## InGa<sub>2</sub>SbBi<sub>2</sub> (space group #156)
GGA-PBEsol results
volume of the unit cell: 196.4 Å³
number of atoms in the cell: 6
volume per atom: 32.73 Å³

## SiS<sub>2</sub> (space group #146)
HSE06+D3 results
cell volume V (hexagonal axes): 624.5 Å³
number of atoms in the cell: 27

## ordered FeGe<sub>0.5</sub>Si<sub>0.5</sub> (space group #123)
r²SCAN results
conventional cell volume (4 atoms): 43.64 Å³

## sodium gold arsenide (Na<sub>2</sub>AuAs) (space group #63)
r²SCAN results
volume of the unit cell (16 atoms): 358.7 Å³

## MoCdSr2O6 (space group I4/m)
GGA-PBEsol results
unit-cell volume (20 atoms): 267.3 Å³

## Y-Ag compound YAg<sub>2</sub> (space group #139)
r²SCAN results
unit-cell volume (6 atoms): 127.3 Å³

## Ni<sub>2</sub>GeS<sub>4</sub> (space group #227)
HSE results
unit cell volume: 924.5 Å³
number of formula units Z: 8

## rubidium chloride (RbCl<sub>2</sub>) (space group #139)
PET-OMat-S+D3(BJ) (machine-learned potential) results
volume of the conventional unit cell: 408.7 Å³
number of formula units Z: 4
volume per atom: 34.06 Å³

## InSb3Se4Te2 (space group R3m)
rVV10 results
cell volume V (hexagonal axes): 887.7 Å³
number of atoms in the cell: 30
volume per atom: 29.59 Å³

## Si2CGe (space group Fmm2)
BEEF-vdW results
unit cell volume (16 atoms): 267.8 Å³

## ZrNi4Si2 (space group P42/mnm)
r²SCAN results
cell volume V: 174.6 Å³
number of formula units Z: 2

## Li<sub>2</sub>Ba<sub>4</sub>SrGa<sub>2</sub>P<sub>4</sub>H<sub>2</sub>S<sub>2</sub> (space group #7)
r²SCAN results
volume of the conventional unit cell (Z = 4): 1656 Å³

## V-Mo compound V<sub>5</sub>Mo (space group #65)
OFR2 results
cell volume V (12 atoms): 161.7 Å³
volume per atom: 13.48 Å³

## In2AlGaN4 (space group Cm)
GFN1-xTB (tight binding) results
volume of the conventional unit cell: 236.7 Å³
number of atoms in the cell: 16
volume per atom: 14.80 Å³

## beryllium zinc telluride (Be<sub>3</sub>ZnTe<sub>4</sub>) (space group #215)
optPBE-vdW results
conventional cell volume: 197.7 Å³
number of formula units Z: 1

## ZrTiNi<sub>2</sub>InSb (space group #43)
PET-OMat-S (machine-learned potential) results
cell volume (Z = 8): 885.8 Å³